First-principles data

Q: What does r2SCAN meta-GGA give for the (111) surface plane of diamond (carbon) (H-passivated thin film, t = 16.5 Å)?
A: The E$_{vac}$ − E$_{CBM}$ is 0.4 eV.

Q: What does HSE06 hybrid DFT give for an ultrathin sheet of tin disulfide (SnS$_{2}$) (double layer, interlayer rotation 180°, S at the Sn top site)?
A: The E$_{vac}$ − E$_{CBM}$ is 5.0 eV.

Q: What does DFT (PBEsol) give for a (110)-oriented cubic indium nitride surface (10.6 Å thick film)?
A: The E$_{vac}$ − E$_{CBM}$ is 4.9 eV.
Measurements on InN (P63mc) find a surface electron affinity of 5.8 eV (approximate value).

Q: What does HSE06@PBE give for a (11$\bar{2}$0)-oriented GaAl$_{2}$P$_{3}$ surface in P3m1, no. 156 (5.8 Å thick film)?
A: The E$_{vac}$ − E$_{CBM}$ is 4.9 eV.

Task: estimate the DFT (PBEsol) result for a (001)-oriented SiGe surface in C2/c, no. 15 (H-passivated thin film, t = 13.9 Å).
Answer: E$_{vac}$ − E$_{CBM}$ 3.8 eV

Task: estimate the DFT-LDA result for a neutral vacancy on the S sublattice (V$_{S}$) in a sheet of tungsten disulfide (WS$_{2}$) (36-atom host supercell).
Answer: E$_{vac}$ − E$_{CBM}$ 4.7 eV

Q: What does HSE06 hybrid DFT give for an ultrathin sheet of ScBiSe$_{2}$Te (bilayer, parallel stacking, Te above subsurface Se) (remark: doubtful: the step to a band edge, which was taken from another method's bands, may not hold here)?
A: The E$_{vac}$ − E$_{CBM}$ is 6.2 eV.

Q: What does PW91 give for a (110)-oriented rock-salt thallium bromide surface (13.9 Å thick film)?
A: The E$_{vac}$ − E$_{CBM}$ is 2.9 eV.

Q: What does PBE+D3(BJ) give for a sheet of NiClBr (two layers, turned 180°, Cl over Ni) (remark: doubtful)?
A: The E$_{vac}$ − E$_{CBM}$ is 5.0 eV.

Task: estimate the PW91 result for a nanosheet of Bi2Sb2SeSTe4 (remark: doubtful).
Answer: E$_{vac}$ − E$_{CBM}$ 5.0 eV

Q: What does PBE0@PBE give for an ultrathin sheet of zirconium nitride chloride (ZrNCl) (uniaxial strain ε$_{yy}$ = +0.75%, y in-plane and ⊥ shortest lattice vector)?
A: The E$_{vac}$ − E$_{CBM}$ is 3.9 eV.

Task: estimate the PBE+D3(BJ) result for a (11$\bar{2}$0)-oriented beta-copper(I) chloride surface (5.7 Å thick film).
Answer: E$_{vac}$ − E$_{CBM}$ 2.8 eV

Task: estimate the DFT-LDA result for an ultrathin sheet of GeBi$_{2}$Te$_{4}$ (bilayer, 180° twist, Te above subsurface Te) (remark: doubtful).
Answer: E$_{vac}$ − E$_{CBM}$ 4.5 eV

Task: estimate the HSE06 hybrid DFT result for a (010)-oriented Ge$_{5}$SSe$_{2}$Te$_{2}$ surface in Cm, no. 8 (8.0 Å thick film).
Answer: E$_{vac}$ − E$_{CBM}$ 4.1 eV

Task: estimate the PBE+D3(BJ) result for the (001) surface of SnGe3 in C2/m (7.2 Å film, hydrogen-capped).
Answer: E$_{vac}$ − E$_{CBM}$ 3.8 eV

Q: What does r²SCAN+rVV10 give for an ultrathin sheet of ReAg$_{2}$Cl$_{6}$ in R$\bar{3}$, no. 148 (2-layer stack)?
A: The E$_{vac}$ − E$_{CBM}$ is 5.2 eV.

Task: estimate the revPBE result for the (110) surface of chalcopyrite AgGaS2 in I-42d (8.0 Å film).
Answer: E$_{vac}$ − E$_{CBM}$ 4.0 eV

Task: estimate the DFT (PBE) result for a sheet of Ti3SSe5.
Answer: E$_{vac}$ − E$_{CBM}$ 5.6 eV

Q: What does PBEsol+D3(BJ) give for an ultrathin sheet of BiSbSeTe$_{2}$ in C2/m, no. 12 (1 ML)?
A: The E$_{vac}$ − E$_{CBM}$ is 4.3 eV.

Task: estimate the vdW-DF-cx result for the (11-20) surface of LiAlPI in R3m (4.2 Å film) (remark: doubtful: the cells may differ in a second way, such as a distortion that only some of them made, so their differences needn't come from the stated change).
Answer: E$_{vac}$ − E$_{CBM}$ 2.8 eV

Q: What does DFT (PBE) give for an ultrathin sheet of HfSnS$_{3}$Se in Cm, no. 8 (1 ML) (remark: doubtful)?
A: The E$_{vac}$ − E$_{CBM}$ is 6.4 eV.

Q: What does DFT (PBE) give for an ultrathin sheet of WSTe (bilayer, parallel stacking, S over Te) (remark: doubtful)?
A: The E$_{vac}$ − E$_{CBM}$ is 3.0 eV.

Task: estimate the DFT (PBEsol) result for a (010)-oriented Li$_{2}$Ga$_{2}$Se$_{3}$S surface in Cm, no. 8 (7.9 Å thick film).
Answer: E$_{vac}$ − E$_{CBM}$ 4.3 eV

Task: estimate the r²SCAN+rVV10 result for a sheet of ZrSe2.
Answer: E$_{vac}$ − E$_{CBM}$ 5.2 eV